Calculated properties

| formula | symmetry | theory | result |
|---|---|---|---|
| In12Pd6Ba | R-3m | DFT (r2SCAN) | volume of the unit cell (hexagonal axes) 1276 Å³; number of atoms in the cell 57; volume per atom 22.38 Å³ |
| AlAu2 | P6_3/mmc | DFT (PBEsol) | volume of the unit cell (Z = 2) 97.64 Å³ |